{"formula": "Zr4C3P", "sg": "P63/mmc", "xc": "r²SCAN", "states at the Fermi level per eV per atom of its element (Zr 4d)": 0.26, "states at the Fermi level per eV per atom of its element (C 2p)": 0.076, "states at the Fermi level per eV per atom of its element (P 3p)": 0.16}
{"formula": "MgTiNiRh", "sg": "F-43m", "xc": "r²SCAN", "states at the Fermi level per eV per atom of its element (Ti 3d)": 0.93, "states at the Fermi level per eV per atom of its element (Ni 3d)": 0.86, "states at the Fermi level per eV per atom of its element (Rh 4d)": 0.45}
{"formula": "BaNi2In", "sg": "Pmma", "xc": "r²SCAN", "states at the Fermi level per eV per atom of its element (Ba 5d)": 0.46, "states at the Fermi level per eV per atom of its element (Ni 3d)": 0.84, "states at the Fermi level per eV per atom of its element (In 5s)": 0.032, "states at the Fermi level per eV per atom of its element (In 5p)": 0.66}
{"formula": "BaMgNiGa2", "sg": "P4/mmm", "xc": "r²SCAN", "states at the Fermi level per eV per atom of its element (Ba 5d)": 0.55, "states at the Fermi level per eV per atom of its element (Ni 3d)": 0.39, "states at the Fermi level per eV per atom of its element (Ga 4s)": 0.023, "states at the Fermi level per eV per atom of its element (Ga 4p)": 0.32}
{"formula": "Ag6Ga2Al", "sg": "P-1", "xc": "r²SCAN", "states at the Fermi level per eV per atom of its element (Ag 4d)": 0.048, "states at the Fermi level per eV per atom of its element (Ga 4s)": 0.098, "states at the Fermi level per eV per atom of its element (Ga 4p)": 0.36, "states at the Fermi level per eV per atom of its element (Al 3p)": 0.35}
{"formula": "Ga2Sn2Bi", "sg": "P4/mbm", "xc": "r2SCAN+rVV10", "states at the Fermi level per eV per atom of its element (Ga 4s)": 0.11, "states at the Fermi level per eV per atom of its element (Ga 4p)": 0.26, "states at the Fermi level per eV per atom of its element (Sn 5s)": 0.085, "states at the Fermi level per eV per atom of its element (Sn 5p)": 0.34, "states at the Fermi level per eV per atom of its element (Bi 6s)": 0.039, "states at the Fermi level per eV per atom of its element (Bi 6p)": 0.49}
{"formula": "Tl3CdBr6", "sg": "P2_1/c", "xc": "r2SCAN+rVV10", "states at the Fermi level per eV per atom of its element (Tl 6s)": 0.42, "states at the Fermi level per eV per atom of its element (Tl 6p)": 0.017, "states at the Fermi level per eV per atom of its element (Cd 4d)": 0.023, "states at the Fermi level per eV per atom of its element (Br 4p)": 0.36}
{"formula": "Fe2CoPdN", "sg": "P4/mmm", "xc": "r²SCAN", "states at the Fermi level per eV per atom of its element (Fe 3d)": 0.78, "states at the Fermi level per eV per atom of its element (Co 3d)": 0.54, "states at the Fermi level per eV per atom of its element (Pd 4d)": 0.22, "states at the Fermi level per eV per atom of its element (N 2p)": 0.15}